Computed values

| crystal | symmetry | system | method | result |
|---|---|---|---|---|
| KOH·2H2O | Pmc21 | - | r2SCAN+rVV10 | total magnetic moment per atom 0.00 μ_B/atom |
| BaO6PbTi2 | P4mm | temperature: 300, bands: hse06, carriers: holes, doping: 19 | AMSET (r2SCAN's bands fitted to HSE06's, with spin-orbit coupling) | AMSET hole drift mobility at T = 300 K 54 cm² V⁻¹ s⁻¹; hole mobility μ_h at 300 K along the second-highest-mobility axis (AMSET) 65 cm² V⁻¹ s⁻¹; relative contribution of polar optical phonons to hole scattering in the pure crystal at 300 K 77 %; Fröhlich scattering rate for holes in the pristine material at 300 K 42.0 per ps; AMSET-calculated mobility at 300 K for a hole concentration of 10¹⁹ cm⁻³ 82 cm² V⁻¹ s⁻¹; AMSET electrical conductivity at 300 K for a hole concentration of 10¹⁹ cm⁻³ 131 S/cm |
| In2AlP2As | I-4m2 | - | r2SCAN | electron effective mass 0.11 mₑ |
| C2FK3Pd | P4/mmm | - | HSE06 | calculated E_g^dir 1.89 eV |
| CaPd2Si | Pnma | - | r2SCAN | volume per atom 17.7 Å³ per atom |
| CaB2O4 | Pbcn | - | HSE06 | calculated E_g 7.13 eV |
| Tl-1201 (CuO5Sr2Tl) | - | - | r2SCAN+rVV10 | E_f -1.87 eV per atom |
| S4SnTl4 | P-421c | - | r2SCAN | total magnetic moment per atom 0.00 μ_B/atom |